Within r2SCAN, interstitial B in Ru2Ge3 (P-4c2) (remark: may include the filling of a band) is found to have a binding energy for single-B insertion of -2.80 eV.